DFT results

BaZrCl6 (space group R-3) | GGA-PBE | net magnetic moment: 0.00 μB per formula unit
Ag1 Ni1 Pd3 (space group C2/c, monoclinic) | r2SCAN+rVV10 (remark: another spin order may be lower) | net magnetic moment: 1.60 μB per formula unit
In4 Ni5 Sn3 (space group I4mm, tetragonal) | GGA-PBE | net magnetic moment: 0.00 μB per formula unit
Mg2SiSe4 (space group I-4) | r2SCAN+rVV10 | net magnetic moment: 0.00 μB per formula unit